When the potassium gallium chloride K2GaCl5 in I4mm is calculated with r2SCAN+D3(BJ)-ATM, the m_e* is 0.63 m_e.
We ran r2SCAN+rVV10 on the indium tin fluoride In2Sn3F8 in C2/c and found that its m_e* is 0.81 m_e.
We ran DFT-HSE06 on Al4ZrGeO10 in Amm2 and found that its m_e* is 0.52 m_e.
When InCuGeS3 in Ama2 is calculated with DFT-r2SCAN, the m_e* is 0.97 m_e.
When C48H20I4 in P-1 is calculated with optB86b-vdW (remark: doubtful), the m_e* is 3.08 m_e.
We ran r2SCAN+rVV10 on Cs2Y2NpSe6 in C2/m and found that its m_e* is 6.30 m_e.
We ran DFT-PBEsol on ferroelectric orthorhombic zirconium dioxide (+4.5% shear strain between [010] and [100]) (remark: doubtful) and found that its m_e* is 1.77 m_e.
We ran r2SCAN+D3(BJ)-ATM on the scandium gallium oxide ScGaO3 in R32 and found that its m_e* is 0.51 m_e.
We ran r2SCAN+rVV10 on Ba4SbPCl2 in P2/m and found that its m_e* is 0.47 m_e.
When BaSr2CaSeS3 in Pm is calculated with DFT-PBEsol (remark: doubtful), the m_e* is 0.40 m_e.
When C5H7N9 in Pc is calculated with r2SCAN+rVV10, the m_e* is 5.90 m_e.
We ran DFT-PBEsol on the cerium zirconium oxide Ce2ZrO6 in P-3m1 (remark: doubtful: the result may have an error that comes from the set-up or the analysis) and found that its m_e* is 4.84 m_e.